Simulation summary

trigonal Mg3Hg3Se5Te [#156] / hybrid DFT (HSE06) / computed bandgap 0.24 eV
CdGa10O16 [R3m] / DFT (r2SCAN) / computed bandgap 2.50 eV
trigonal (NH4)2ReF6 [#164] / hybrid DFT (HSE06) / computed bandgap 4.14 eV
rhombohedral Sm2SiAt2 [#166] / r²SCAN+rVV10 (remark: 4f levels left out) / computed bandgap 0.14 eV
rhombohedral C12H25Cl3CuN4 [#146] / hybrid DFT (HSE06) / computed bandgap 3.01 eV
hexagonal SrRh2Ge4 [#194] / DFT (r2SCAN) / computed bandgap 0.00 eV
rhombohedral ordered Cd0.5Zn0.5S0.75Se0.25 [#160] / hybrid DFT (HSE06) / computed bandgap 2.19 eV
trigonal ZnRhPuO6 [#163] / hybrid DFT (HSE06) / computed bandgap 1.68 eV
Na2Mn2TaSe6 [C2/m] / hybrid DFT (HSE06) / computed bandgap 0.00 eV
YGaAl3N5 [Imm2] / hybrid DFT (HSE06) / computed bandgap 3.22 eV
monoclinic GeSi8 [#11] / hybrid DFT (HSE06) / computed bandgap 1.21 eV
monoclinic RbNaMgO2 [#15] / DFT (r2SCAN) / computed bandgap 3.45 eV
monoclinic Rb3Cd2O4 [#12] / hybrid DFT (HSE06) / computed bandgap 0.20 eV
rhombohedral Pb3CdS2Se2 [#160], -4.5% uniaxial strain parallel to [11-20] / r²SCANh+SOC / computed bandgap 0.82 eV
rhombohedral Cs3TlF4 [#160], biaxially strained by +2% in the (0001) plane, cell otherwise fixed / RS-DDH / computed bandgap 6.97 eV
orthorhombic VNiRh [#44] / DFT (r2SCAN) / computed bandgap 0.00 eV
monoclinic Pb15FeS48 [#8] / hybrid DFT (HSE06) / computed bandgap 0.75 eV
SnGe [F-43m] / HISS (remark: doubtful) / computed bandgap 0.35 eV
β-gallium oxide [#12] / an optimally tuned hybrid with spin-orbit coupling / computed bandgap 5.12 eV; vs measured: band gap 4.9 eV (direct)
orthorhombic MgVF4 [#65] / hybrid DFT (HSE06) / computed bandgap 4.01 eV
trigonal GeSi5 [#156], (0001) in-plane biaxial strain of -1.5% / GFN1-xTB (tight binding) / computed bandgap 0.34 eV
tetragonal USbBi [#129], (100) in-plane biaxial strain of +1.2% / DFT (PBEsol) / computed bandgap 0.00 eV
rhombohedral Tl3Np3ZrS8 [#166] / hybrid DFT (HSE06) / computed bandgap 0.88 eV
NbCu2CoAl2 [Pmma] / hybrid DFT (HSE06) / computed bandgap 0.00 eV
orthorhombic ordered In0.5Ga0.25Al0.25As [#25] / GW (G0W0 from HSE06) / computed bandgap 1.21 eV
zinc-blende CdTe [F-43m] / TPSSh / computed bandgap 1.46 eV; vs measured: band gap 1.49 eV (zincblende, 298 K, direct)
orthorhombic La6AlSi2 [#71] / DFT (r2SCAN) / computed bandgap 0.00 eV
Pb2Cd2SnSe5 [P-1], at 2 GPa / DFT (r2SCAN) / computed bandgap 0.56 eV
tetragonal Zr2SiAsSe2 [#115] / r²SCAN+rVV10 / computed bandgap 0.00 eV
tetragonal Ba3Pa2As2O5 [#139] / hybrid DFT (HSE06) / computed bandgap 1.54 eV
tetragonal ZrSnSe2S2 [#81], (110) in-plane biaxial strain of +1.6% / DFT (r2SCAN) / computed bandgap 1.36 eV
triclinic Gd3TaO7 [#2] / hybrid DFT (HSE06) / computed bandgap 5.06 eV